DFT results

formula & symmetry & case & method & median energy of the optical transitions [eV] \\
\hline
MgSiO$_{3}$ post-perovskite & Cmcm & ε$_{biax}$ = -2% in the (001) plane & SCAN+rVV10 & 14.83 \\